DFT results

## CoPt2 (P63/mmc)
r²SCAN results
unit cell volume: 85.44 Å³
number of formula units Z: 2
volume per atom: 14.24 Å³

## Rb2KAs (P63/mmc)
SevenNet-0 (machine-learned potential) results
unit cell volume (Z = 2): 339.5 Å³

## HfTi2Te6 (P-31m)
r2SCAN+rVV10 results
unit cell volume (9 atoms): 256.1 Å³

## CsPbBr3 (I4/mcm)
LDA results
unit cell volume: 738.7 Å³
number of formula units Z: 4

## Al2ZrS5 (P-3m1)
r2SCAN+rVV10 results
conventional cell volume: 335.8 Å³
number of formula units Z: 2
volume per atom: 20.99 Å³

## Ba3CrAs3 (Cmce)
GGA-PBE results
unit-cell volume: 1845 Å³
number of formula units Z: 8

## MgTiN2 (R-3m)
r2SCAN+rVV10 results
unit cell volume (hexagonal axes, 12 atoms): 116.7 Å³

## Sr2ScBiO6 (P4/mmm)
GGA-PBE results
unit cell volume: 146.6 Å³
number of formula units Z: 1

## CuV2O5 (P-1)
r2SCAN+U results
unit-cell volume (Z = 2): 182.6 Å³
volume per atom: 11.41 Å³

## Ti6TeSe3 (Amm2)
rVV10 results
volume of the unit cell (20 atoms): 403.9 Å³

## Lu2Ni3Si5 (Ibam)
r²SCAN results
unit cell volume (Z = 4): 574.0 Å³
volume per atom: 14.35 Å³

## KCuO2 (I41/amd)
r2SCAN+U results
volume of the conventional unit cell: 622.1 Å³
number of formula units Z: 8

## Cd2Hg4S3Se3 (P3m1)
PET-OMat-S (machine-learned potential) results
unit cell volume (Z = 1): 343.0 Å³

## Sc4Se4TeS (C2/m)
r2SCAN+rVV10 results
unit-cell volume: 496.7 Å³
number of formula units Z: 2

## Fe4CoPt2Ni (Cm)
PET-OMat-S (machine-learned potential) results
unit-cell volume (Z = 2): 202.6 Å³

## Fe31Pd32Sb (I4/mmm)
r²SCAN results
volume of the conventional unit cell: 1770 Å³
number of atoms in the cell: 128

## MnCrN2 (P4/mmm)
r²SCAN results
unit cell volume (4 atoms): 36.20 Å³

## Sc4PS4 (I4/m)
r²SCAN results
unit-cell volume: 357.5 Å³
number of formula units Z: 2
volume per atom: 19.86 Å³

## NaAlHf2O6 (R3)
GGA-PBEsol results
cell volume V (hexagonal axes): 343.6 Å³
number of atoms in the cell: 30

## RuCoNiCu (I-4m2)
SevenNet-0 (machine-learned potential) results
unit cell volume: 94.91 Å³
number of formula units Z: 2

## CuCrO4 (P-1)
r2SCAN+U+rVV10 results
unit cell volume (24 atoms): 294.0 Å³

## TiMnFe2Ni4Sb4 (P-42m)
r²SCAN results
cell volume V (Z = 1): 202.7 Å³

## 1T-HfS2 (P-3m1)
r2SCAN+D3(BJ) results
conventional cell volume: 67.05 Å³
number of atoms in the cell: 3
volume per atom: 22.35 Å³

## RuPt2Li (P4/mmm)
r²SCAN results
volume of the unit cell (4 atoms): 56.88 Å³
volume per atom: 14.22 Å³